We ran PBEsol on tetragonal NbAg in #129 and found that its elastic constant C13 is 106.5 GPa, its elastic constant C33 is 226.8 GPa, its elastic constant C44 is 74.90 GPa and its Poisson's ratio (Hill average) is 0.349.

When RbBeAs in P-6m2 is calculated with HSE06, the elastic constant C13 is 6.56 GPa, the elastic constant C33 is 73.39 GPa, the elastic constant C44 is 17.74 GPa, the Poisson's ratio (Hill average) is 0.200, the longitudinal speed of sound in a polycrystal is 4.587 km/s and the transverse speed of sound in a polycrystal is 2.809 km/s.

We ran PBEsol on rhombohedral BaPbTe$_2$ in #166 and found that its elastic constant C13 is 31.28 GPa, its elastic constant C33 is 54.90 GPa, its elastic constant C44 is 33.41 GPa, its Poisson's ratio (Hill average) is 0.278, its longitudinal speed of sound in a polycrystal is 3.113 km/s and its transverse speed of sound in a polycrystal is 1.726 km/s.

We ran PBEsol on tetragonal Mn$_2$Ru$_4$SiGe in #123 and found that its elastic constant C13 is 199.7 GPa, its elastic constant C33 is 394.7 GPa, its elastic constant C44 is 155.2 GPa, its largest spin moment on one atom is 3.046 μB, its Poisson's ratio (Hill average) is 0.290 and its longitudinal speed of sound in a polycrystal is 6.614 km/s.